xenotime YPO<sub>4</sub> (I4<sub>1</sub>/amd) / LDA / formation energy from the elements: -3.39 eV/atom
BaPtZn (P6<sub>3</sub>/mmc) / r2SCAN / formation energy from the elements: -0.73 eV/atom
CsRbAgSb (Ama2) / r2SCAN+rVV10 / formation energy from the elements: -0.48 eV/atom
ordered Hg<sub>0.5</sub>Cd<sub>0.5</sub>S (P-4m2) / r2SCAN+rVV10 / formation energy from the elements: -0.49 eV/atom
1T-TiTe<sub>2</sub> / PBEsol / formation energy from the elements: -0.71 eV/atom; vs expt.: formation enthalpy -50.9 kcal/mol
Ti<sub>3</sub>CrCo<sub>2</sub> (P4/mmm) / r2SCAN / formation energy from the elements: -0.25 eV/atom
Cs<sub>2</sub>RbFeF<sub>6</sub> (Fm-3m) / r2SCAN+U / formation energy from the elements: -2.95 eV/atom
MgCd<sub>2</sub>Sc<sub>6</sub>Pb<sub>3</sub> (C2/m) / HSE06 / formation energy from the elements: -0.36 eV/atom
Zr<sub>3</sub>Te<sub>2</sub>Se (R32) / RPA@r2SCAN / formation energy from the elements: -1.18 eV/atom
Cu<sub>5</sub>PS<sub>4</sub>Cl<sub>2</sub> (Amm2) / r2SCAN / formation energy from the elements: -0.40 eV/atom
KLaTa<sub>2</sub>O<sub>6</sub> (Fm-3m) / optB88-vdW / formation energy from the elements: -3.24 eV/atom
Li<sub>2</sub>TlGaTe<sub>4</sub> (I-4) / r2SCAN+D3(BJ) / formation energy from the elements: -0.63 eV/atom
K<sub>2</sub>Nb<sub>3</sub>Cl<sub>9</sub> (C2/m) / r2SCAN+rVV10 / formation energy from the elements: -1.83 eV/atom
NaBa4Sb3O12 (Im-3m) / RPBE / formation energy from the elements: -1.92 eV/atom
VW<sub>3</sub>B<sub>2</sub> (Cm) / r2SCAN / formation energy from the elements: -0.40 eV/atom
Co<sub>2</sub>Pt (I4/mmm) / r2SCAN / formation energy from the elements: -0.06 eV/atom